Hg2GeSe4 (I-4) | CHGNet 0.3.0+D3(BJ) (machine-learned potential) | volume of the conventional unit cell (Z = 2) 369.9 Å³ | volume per atom 26.42 Å³